Simulation summary

Q: What does hybrid DFT (HSE06) give for Si-site B (B_Si) in La18.18O63.64Si18.18 glass (mean across sites) (remark: this method missed its lab check; a learned potential made the glass)?
A: The vertical CTL (0 → -1) vs. VBM is 3.04 eV and the EC − Et, vertical transition 0 → -1 is 2.80 eV.

Q: What does r2SCAN with the RPA's correction give for the neutral Zn vacancy (V_Zn) in cubic spinel ZnGa2O4?
A: The RPA-corrected E_f(V_Zn) is 7.96 eV.

Q: What does DFT (r2SCAN) give for the (100) surface of Zr2O(AsO4)2 [#12] (ZrO3 termination above O, from the bulk band edges)?
A: The conduction band minimum below the vacuum level is 2.43 eV.

Q: What does r2SCAN+rVV10 shifted to the HSE06 gap give for C38H38O2 [#2]?
A: The computed absorption onset relative to the band gap is 0.04 eV and the direct absorption onset at α = 10 μm⁻¹ is 1.99 eV.

Task: estimate the mBEEF result for CdHgZn3S3Te2 [#8].
Answer: computed bandgap 0.74 eV

Q: What does r2SCAN and HSE06 give for LiO3 [#44]?
A: The largest ωLO among the polar modes is 1116 cm^-1.

Task: estimate the PET-OMAD-S (machine-learned potential) result for SrMg5P4 [P-3m1] (remark: without LO-TO splitting).
Answer: highest phonon wavenumber at q = 0 (without LO–TO splitting) 343 cm^-1

Q: What does hybrid DFT (HSE06) give for Pb substituting for In (site 3 of 5) in Ca3In12Sn [P4/mmm] (1 in 24)?
A: The density of states within about 0.4 eV of the Fermi energy is 0.429 states/eV per atom.

Task: estimate the RPBE result for the (102) surface of ScWC2 [#62].
Answer: ΔE_H (RPBE) -0.62 eV

Task: estimate the DFT (r2SCAN) result for La7Sb [#225].
Answer: 5p orbital population per Sb atom (occupied states) 3.6 and Sb 5p-band center vs. EF (occupied states) -2.55 eV

Q: What does PET-OMat-S (machine-learned potential) give for Sr2CuFeO3Se [#129]?
A: The volume per atom is 16.0 Å³/atom.

Task: estimate the DFT (r2SCAN) result for Ba2Pt2Cu [#71].
Answer: Vzz at the Ba nucleus 9.43 ×10²¹ V/m², electric field gradient asymmetry η at the barium nucleus 0.92, Ba quadrupolar coupling constant CQ (absolute value) 53.8 MHz, highest NQR transition frequency for Ba 30.4 MHz, Vzz at the Cu nucleus -6.60 ×10²¹ V/m² and electric field gradient asymmetry η at the copper nucleus 0.99

Q: What does r2SCAN+U give for La3Np2O10 [#2]?
A: The mass per unit volume is 8.15 g/cm3.

Q: What does hybrid DFT (HSE06) give for Ag2RuF6 [#136]?
A: The computed bandgap is 2.22 eV.

Task: estimate the hybrid DFT (HSE06) result for the (130) surface of BaCaMnTe3 [#63] (Mn termination above Ba, from the bulk band edges).
Answer: conduction band minimum below the vacuum level 2.63 eV

Task: estimate the hybrid DFT (HSE06) result for KRbIn2As2O [#8].
Answer: volume per atom 27.2 Å³/atom

Task: estimate the DFT (r2SCAN) result for Ti5Al3C [P63/mcm].
Answer: mass per unit volume 4.01 g/cm3, E_hull (compound itself excluded from the hull) 79 meV per atom, E_coh per atom 5.13 eV per atom and DOS(EF) 0.55 per eV per atom

Task: estimate the hybrid DFT (HSE06) result for GaSe [#187].
Answer: computed direct band gap 1.60 eV
As measured, GaSe (P-6m2) has a smallest direct gap of 2.13 eV (ε, single crystal, 4.2 K, magneto-optical absorption).

Task: estimate the hybrid DFT (HSE06) result for the (110) surface of Hg2ZnS3 [Cmc21] (ending in HgZnS over S, from the bulk band edges).
Answer: surface ionisation energy 6.23 eV

Task: estimate the HSE06+SOC result for positive charge carriers (holes) in Mg2Si [#225].
Answer: maximum PF/τ at 300 K 23 ×10¹⁰ W/(m K² s), maximum PF/τ at 600 K 57 ×10¹⁰ W/(m K² s) and maximum PF/τ at 900 K 99 ×10¹⁰ W/(m K² s)

Q: What does DFT (r2SCAN) give for Ba2In7Al [P-4m2]?
A: The mass per unit volume is 6.23 g/cm3.

Task: estimate the hybrid DFT (HSE06) result for HgMg3Te4 [#38] (under uniaxial strain of -2% in the [001] direction).
Answer: computed bandgap 1.72 eV

Q: What does DFT (r2SCAN) give for TiSn2V2S6 [#12]?
A: The C46 is -2.7 GPa.

Q: What does DFT (r2SCAN) give for Rh7In [Fm-3m]?
A: The C11 is 365 GPa, the C12 is 190 GPa and the C44 is 162 GPa.